Computed values

Compound, Symmetry, System, Theory, Remark, Electronic heat capacity coefficient [mJ/(mol K²)]
GdCo2Si2, I4/mmm, -, PBEsol+DMFT, -, 8.235
ZrNbTi₂Ge₂, I4mm, -, PBEsol+DMFT, -, 16.248
MgZrIrCo, P4/nmm, -, PBEsol+DMFT, -, 8.276
Cr₃CN, Cmcm, -, PBEsol+DMFT, -, 15.760
SnMo₂CGe₂, I4̄m2, -, PBEsol+DMFT, -, 9.024
Co₂GaGe, Fm3̄m, +2.25% uniaxial strain along [111], PBEsol+DMFT, -, 26.768
PdFe2Te4, C2/m, -, PBEsol+DMFT, -, 37.618
ordered Nb₃In₀.₅Ga₀.₅, Pm3̄, +1.2% uniaxial strain along [111], PBEsol+DMFT, "doubtful: the cells may differ in a second way, such as a distortion that only some of them made, so their differences needn't come from the stated change", 15.628